DFT results

[r2SCAN] Zr6ZnGa in No. 123: real permittivity ε′ at 633 nm = -4.5, imaginary permittivity ε″ at 633 nm = 23